First-principles data

formula & space group & functional & result \\
\hline
Ba3Sr3Sb2P4 & P-62m & r2SCAN+rVV10 shifted to the HSE06 gap & n(0) 2.80; high-frequency dielectric constant 7.85; n at 589 nm 4.07; Δn (long-wavelength limit) 0.755; birefringence at a wavelength of 589 nm 2.742; direct absorption edge (α = 1 μm⁻¹) 1.66 eV \\
PrH2I & R-3m & r2SCAN+rVV10 shifted to the HSE06 gap & n(0) 2.38; high-frequency dielectric constant 5.67; n at 589 nm 2.57; Δn (long-wavelength limit) 0.083; birefringence at a wavelength of 589 nm 0.169; direct absorption edge (α = 1 μm⁻¹) 2.69 eV \\
DyTmAg2Te4 & Cmm2 & r2SCAN+rVV10 shifted to the HSE06 gap & n(0) 3.09; high-frequency dielectric constant 9.53; n at 589 nm 3.75; Δn (long-wavelength limit) 0.088; birefringence at a wavelength of 589 nm 0.078; direct absorption edge (α = 1 μm⁻¹) 1.92 eV \\
RbMgAsI6 & P312 & r2SCAN shifted to the HSE06 gap + spin-orbit coupling & n(0) 2.26; high-frequency dielectric constant 5.11; n at 589 nm 2.50; Δn (long-wavelength limit) 0.078; birefringence at a wavelength of 589 nm 0.134; Abbe number (ν_d) 5.8 \\